First-principles data

krypton (Im3̄m, No. 229), pressure: 4 GPa by r2SCAN+D3(BJ) → atomic volume 32.6 Å3/atom
AgRb₂SbS₄ (P2₁/c, No. 14) by r2SCAN+rVV10 → hull distance 0.0 meV per atom, cohesive energy of the solid 3.28 eV per atom, mass density 3.87 g cm⁻³, DFT+SOC formation energy -0.787 eV per atom
V₂ZrO₆ (Cm, No. 8) by HSE06 hybrid DFT → theoretical minimum direct band gap 1.97 eV
Os₂ReTiZrSc (P4mm, No. 99) by r2SCAN meta-GGA → formation energy -0.43 eV per atom